- Rb2TeSeS (space group Cm): r2SCAN+rVV10 unit cell volume 324.9 Å³, number of atoms in the cell 10, volume per atom 32.49 Å³
- CdAlBiTe (space group R3m): DFT (r2SCAN) unit cell volume (hexagonal axes, Z = 3) 402.9 Å³, volume per atom 33.58 Å³
- Sr4Th8Sn3Bi4Sb5 (space group P3m1): r2SCAN+rVV10 unit cell volume 829.9 Å³, number of formula units Z 1
- AgAuCuSbTe4 (space group P222): PET-MAD-S 1.6 (machine-learned potential) unit cell volume (Z = 1) 220.0 Å³
- Cs3GaSe3 (space group C2/m): r2SCANh unit cell volume (28 atoms) 1110 Å³, volume per atom 39.64 Å³
- Sc2RuPd (space group Fm-3m): DFT (PBEsol) unit cell volume 263.7 Å³, number of atoms in the cell 16, volume per atom 16.48 Å³
- KBiTe2 (space group R-3m): r2SCAN+rVV10 unit cell volume (hexagonal axes, Z = 3) 436.3 Å³
- tetragonal CsPb2Cl5 (space group I4/mcm): DFT (PBEsol) unit cell volume (Z = 4) 946.0 Å³, volume per atom 29.56 Å³
- wurtzite AlSb (space group P63mc): PET-OMat-S (machine-learned potential) unit cell volume (Z = 2) 120.9 Å³
- In6N3As2Sb (space group Cm): DFT (r2SCAN) unit cell volume (Z = 2) 531.0 Å³
- Nd3FeO6 (space group Cmc21): hybrid DFT (HSE06) unit cell volume 598.0 Å³, number of atoms in the cell 40
- AgZr(BO3)2 (space group C2/c): DFT (r2SCAN) unit cell volume 442.4 Å³, number of atoms in the cell 40
- LiBiSe (space group P21/m): DFT (PBEsol) unit cell volume 158.1 Å³, number of formula units Z 2
- C14H8Se2 (space group P21/c): HSE06+D3(BJ) unit cell volume 548.7 Å³, number of atoms in the cell 48
- Rb2Pd3Se4 (space group Fmmm): SevenNet-l3i5 (machine-learned potential) unit cell volume (36 atoms) 1044 Å³
- SrAs3 (space group C2/m): r2SCAN+rVV10 unit cell volume (Z = 4) 399.7 Å³